Simulation summary

Within optB86b-vdW, ZnAl4As4Se [R3m] is found to have a cell volume V (hexagonal axes, Z = 3) of 697.1 Å³.
the Mg-Y-Rh-Ga compound MgYRh2Ga2 [P-3m1] was studied in r2SCAN+SOC, where its cell volume V equals 105.4 Å³ and its number of atoms in the cell equals 6.
Within r2SCAN, Mg4SiS6 [Cc] is found to have a cell volume V (Z = 4) of 949.5 Å³.
the Fe-Ga-Al compound Fe5GaAl4 [P4/mmm] was studied in r2SCAN, where its cell volume V equals 127.9 Å³ and its number of atoms in the cell equals 10.
the rubidium gold sulfide RbAuS [Cmcm] was studied in HSE06, where its cell volume V equals 381.1 Å³ and its number of formula units Z equals 4.
Within PET-OMAD-S (machine-learned potential), Ge2TeSe [Pm] is found to have a cell volume V of 98.62 Å³ and a number of formula units Z of 1.
Within optB86b-vdW, W4Sb2Se11 [P312] is found to have a cell volume V of 1171 Å³ and a number of formula units Z of 3.
Within r2SCAN, Cs2Ca2AsSb [P4mm] is found to have a cell volume V of 243.1 Å³, a number of atoms in the cell of 6 and a volume per atom of 40.52 Å³.